Computed values

According to r2SCAN, Ba2Cu(PO4)2 (C2/m) (at 300 K) has a lattice thermal conductivity within one 100 nm grain (a) of 1.9 W/(m K), a lattice thermal conductivity within one 100 nm grain (b) of 2.6 W/(m K) and a lattice thermal conductivity within one 100 nm grain (c) of 1.9 W/(m K). At the r²SCAN+rVV10 level, tetragonal AlGaCaSe4 (P4/nbm) (calculated at 300 K) shows a lattice thermal conductivity within one 100 nm grain (a) of 1.3 W/(m K), a lattice thermal conductivity within one 100 nm grain (b) of 1.3 W/(m K) and a lattice thermal conductivity within one 100 nm grain (c) of 2.7 W/(m K). According to r²SCAN+U, rhombohedral VFeF6 (R-3) (calculated at 600 K) has a lattice thermal conductivity within one 100 nm grain (a) of 3.1 W/(m K), a lattice thermal conductivity within one 100 nm grain (b) of 3.1 W/(m K) and a lattice thermal conductivity within one 100 nm grain (c) of 4.1 W/(m K). According to r2SCAN, rhombohedral LaOF (calculated at 300 K) has a lattice thermal conductivity within one 100 nm grain (a) of 5.7 W/(m K), a lattice thermal conductivity within one 100 nm grain (b) of 5.7 W/(m K) and a lattice thermal conductivity within one 100 nm grain (c) of 3.4 W/(m K). According to r2SCAN, monoclinic Ca6SeS5 (C2/m) (calculated at 300 K) has a lattice thermal conductivity within one 100 nm grain (a) of 6.3 W/(m K), a lattice thermal conductivity within one 100 nm grain (b) of 5.7 W/(m K) and a lattice thermal conductivity within one 100 nm grain (c) of 6.5 W/(m K). At the r2SCAN level, tetragonal Sc3C4 (P4/mnc) (calculated at 600 K) (remark: metallic, and in good metals electrons carry most of the heat; the lattice part leaves out scattering by electrons, so may be too high) shows a lattice thermal conductivity within one 100 nm grain (a) of 3.6 W/(m K), a lattice thermal conductivity within one 100 nm grain (b) of 3.6 W/(m K) and a lattice thermal conductivity within one 100 nm grain (c) of 2.3 W/(m K). According to r2SCAN, Gd3MnGaS7 (P63) (at 600 K) has a lattice thermal conductivity within one 100 nm grain (a) of 0.71 W/(m K), a lattice thermal conductivity within one 100 nm grain (b) of 0.71 W/(m K) and a lattice thermal conductivity within one 100 nm grain (c) of 1.0 W/(m K). According to r2SCAN, tetragonal ThNCl (P4/nmm) (calculated at 600 K) has a lattice thermal conductivity within one 100 nm grain (a) of 4.7 W/(m K), a lattice thermal conductivity within one 100 nm grain (b) of 4.7 W/(m K) and a lattice thermal conductivity within one 100 nm grain (c) of 0.74 W/(m K). According to r2SCAN, monoclinic RuTe2O6 (P2_1/c) (calculated at 300 K) has a lattice thermal conductivity within one 100 nm grain (a) of 4.7 W/(m K), a lattice thermal conductivity within one 100 nm grain (b) of 2.0 W/(m K) and a lattice thermal conductivity within one 100 nm grain (c) of 3.0 W/(m K). According to r²SCAN+rVV10, monoclinic Hf3Ba2S8 (C2/m) (calculated at 300 K) has a lattice thermal conductivity within one 100 nm grain (a) of 1.5 W/(m K), a lattice thermal conductivity within one 100 nm grain (b) of 1.7 W/(m K) and a lattice thermal conductivity within one 100 nm grain (c) of 2.1 W/(m K). At the r2SCAN level, CaMg2TeO6 (R3) (at 300 K) shows a lattice thermal conductivity within one 100 nm grain (a) of 4.8 W/(m K), a lattice thermal conductivity within one 100 nm grain (b) of 4.8 W/(m K) and a lattice thermal conductivity within one 100 nm grain (c) of 4.1 W/(m K). According to r²SCAN+rVV10, monoclinic In2ZnTe2Se2 (C2) (calculated at 600 K) has a lattice thermal conductivity within one 100 nm grain (a) of 1.7 W/(m K), a lattice thermal conductivity within one 100 nm grain (b) of 1.2 W/(m K) and a lattice thermal conductivity within one 100 nm grain (c) of 1.4 W/(m K). At the r²SCAN+U level, MgMn(CO3)2 (R-3) (at 600 K) shows a lattice thermal conductivity within one 100 nm grain (a) of 4.0 W/(m K), a lattice thermal conductivity within one 100 nm grain (b) of 4.0 W/(m K) and a lattice thermal conductivity within one 100 nm grain (c) of 3.0 W/(m K). According to r²SCAN+U, FeSnSbO6 (P42nm) (at 300 K) has a lattice thermal conductivity within one 100 nm grain (a) of 12 W/(m K), a lattice thermal conductivity within one 100 nm grain (b) of 12 W/(m K) and a lattice thermal conductivity within one 100 nm grain (c) of 13 W/(m K). According to r2SCAN, monoclinic SnZr2Ca3N6 (C2/m) (calculated at 300 K) has a lattice thermal conductivity within one 100 nm grain (a) of 5.9 W/(m K), a lattice thermal conductivity within one 100 nm grain (b) of 5.6 W/(m K) and a lattice thermal conductivity within one 100 nm grain (c) of 4.1 W/(m K). At the r²SCAN+U level, rhombohedral AlCo5O8 (R-3m) (calculated at 600 K) shows a lattice thermal conductivity within one 100 nm grain (a) of 13 W/(m K), a lattice thermal conductivity within one 100 nm grain (b) of 13 W/(m K) and a lattice thermal conductivity within one 100 nm grain (c) of 12 W/(m K). At the r²SCAN+rVV10 level, orthorhombic BiMgSr2Sb (Cmc2_1) (calculated at 600 K) shows a lattice thermal conductivity within one 100 nm grain (a) of 0.95 W/(m K), a lattice thermal conductivity within one 100 nm grain (b) of 0.57 W/(m K) and a lattice thermal conductivity within one 100 nm grain (c) of 0.70 W/(m K). According to r²SCAN+U, tetragonal FeYO4 (I4_1/amd) (calculated at 600 K) has a lattice thermal conductivity within one 100 nm grain (a) of 2.7 W/(m K), a lattice thermal conductivity within one 100 nm grain (b) of 2.7 W/(m K) and a lattice thermal conductivity within one 100 nm grain (c) of 4.4 W/(m K). According to r2SCAN, monoclinic TiBaO3 (C2/c) (calculated at 300 K) has a lattice thermal conductivity within one 100 nm grain (a) of 1.1 W/(m K), a lattice thermal conductivity within one 100 nm grain (b) of 1.1 W/(m K) and a lattice thermal conductivity within one 100 nm grain (c) of 2.2 W/(m K). At the r2SCAN level, trigonal Sn2ZrBa3O9 (P-3m1) (calculated at 600 K) shows a lattice thermal conductivity within one 100 nm grain (a) of 3.0 W/(m K), a lattice thermal conductivity within one 100 nm grain (b) of 3.0 W/(m K) and a lattice thermal conductivity within one 100 nm grain (c) of 3.0 W/(m K). According to r2SCAN, monoclinic Pt2BaS4 (P2_1/m) (calculated at 300 K) has a lattice thermal conductivity within one 100 nm grain (a) of 2.0 W/(m K), a lattice thermal conductivity within one 100 nm grain (b) of 3.4 W/(m K) and a lattice thermal conductivity within one 100 nm grain (c) of 1.1 W/(m K). According to r²SCAN+U, perovskite MnYO3 (calculated at 600 K) has a lattice thermal conductivity within one 100 nm grain (a) of 2.4 W/(m K), a lattice thermal conductivity within one 100 nm grain (b) of 3.3 W/(m K) and a lattice thermal conductivity within one 100 nm grain (c) of 2.7 W/(m K). At the r2SCAN level, orthorhombic TiAl2O5 (Cmc2_1) (calculated at 300 K) shows a lattice thermal conductivity within one 100 nm grain (a) of 3.8 W/(m K), a lattice thermal conductivity within one 100 nm grain (b) of 3.7 W/(m K) and a lattice thermal conductivity within one 100 nm grain (c) of 4.2 W/(m K). According to r2SCAN, Al2S3 (I41/amd) (at 300 K) has a lattice thermal conductivity within one 100 nm grain (a) of 3.9 W/(m K), a lattice thermal conductivity within one 100 nm grain (b) of 3.9 W/(m K) and a lattice thermal conductivity within one 100 nm grain (c) of 3.1 W/(m K).